Computed values

When cubic TaRhGe (F-43m) (temperature: 600 K) is calculated with DFT-r2SCAN, the median phonon mean free path for heat conduction is 35 nm, the κ-weighted median phonon speed is 2.6 km/s and the median τph (heat carriers) is 9.8 ps.
When Cu3Au-type MnNi3 (temperature: 600 K) is calculated with DFT-r2SCAN, the median phonon mean free path for heat conduction is 9.3 nm, the κ-weighted median phonon speed is 2.7 km/s and the median τph (heat carriers) is 3.3 ps.
When rhombohedral RbSmO2 (R-3m) (temperature: 600 K) is calculated with DFT-r2SCAN, the median phonon mean free path for heat conduction is 6.2 nm, the κ-weighted median phonon speed is 2.5 km/s and the median τph (heat carriers) is 3.0 ps.
When tetragonal Zr2ON2 (I4/mmm) (temperature: 600 K) is calculated with DFT-r2SCAN, the median phonon mean free path for heat conduction is 44 nm, the κ-weighted median phonon speed is 4.1 km/s and the median τph (heat carriers) is 9.5 ps.
When α-MnMoO4-type CrVO4 (temperature: 300 K) is calculated with r2SCAN+U, the median phonon mean free path for heat conduction is 69 nm, the κ-weighted median phonon speed is 3.7 km/s and the median τph (heat carriers) is 16 ps.